Simulation summary

Formula & Symmetry & Functional & Result \\
\hline
LiCoO2 & P63/mmc & r2SCAN & cell volume (8 atoms) 65.31 Å³; volume per atom 8.163 Å³ \\
Ga2 Pt4 Sc1 Ta1 & P-6m2 & HSE12s+SOC & unit cell volume (Z = 1) 132.0 Å³ \\